First-principles data

- RbSbB2O6 (No. 148): DFT (r2SCAN) unit cell volume (hexagonal axes, Z = 3) 403.5 Å³
- Cs2Cd3S4 (P42/mcm): r²SCAN+rVV10 conventional cell volume 518.6 Å³, number of atoms in the cell 18
- UK2Br6 (No. 225): PET-OMat-S (machine-learned potential) unit cell volume 1372 Å³, number of atoms in the cell 36
- PbNi2Lu2 (No. 65): r²SCAN+rVV10 unit cell volume 579.0 Å³, number of formula units Z 6, volume per atom 19.30 Å³
- RhZrLiGe (No. 216): DFT (r2SCAN) unit cell volume 240.9 Å³, number of formula units Z 4
- TaHfCN (No. 156): revPBE unit cell volume 46.70 Å³, number of atoms in the cell 4, volume per atom 11.68 Å³
- Cs2NbVBr6 (P-3m1): r²SCAN+rVV10 conventional cell volume 310.3 Å³, number of atoms in the cell 10
- ordered AgGaS0.5Se1.5 (No. 156): PBE+D3(BJ) volume of the unit cell (8 atoms) 189.1 Å³
- Ti3Ru4Ta (Pmmm): DFT (PBEsol) volume of the conventional unit cell 115.9 Å³, number of atoms in the cell 8
- Pd5NiSe (No. 123): DFT (r2SCAN) cell volume (7 atoms) 109.0 Å³, volume per atom 15.57 Å³
- MgCa2Ge2 (No. 127): DFT (r2SCAN) cell volume 240.6 Å³, number of atoms in the cell 10, volume per atom 24.06 Å³
- Au3Ta (No. 59): DFT (PBEsol) volume of the unit cell 135.2 Å³, number of atoms in the cell 8, volume per atom 16.89 Å³